Computed values

Within HSE06 + SOC, holes in AlAsO4 (space group P3121) (remark: The holes are so heavy that they may hop rather than move in bands, which the calculation assumes) is found to have a thermoelectric power (TEP) at 600 K with doping of 1e+18 per cubic centimetre of 853 μV K⁻¹, a thermoelectric power (TEP) at 600 K with doping of 1e+19 per cubic centimetre of 655 μV K⁻¹, a thermoelectric power (TEP) at 600 K with doping of 1e+20 per cubic centimetre of 457 μV K⁻¹ and a thermoelectric power (TEP) at 600 K with doping of 1e+21 per cubic centimetre of 260 μV K⁻¹.